Calculated properties

crystal & functional & remark & result \\
\hline
a-AlO (atomic ratio Al:O = 40:60) & HSE06 hybrid DFT & a learned potential made the glass & computed E$_{g}$ including band tails 5.46 eV \\
amorphous Mg55Si45 oxynitride with 22% N & r2SCAN meta-GGA & a learned potential made the glass & computed E$_{g}$ (with band tails) 3.371 eV \\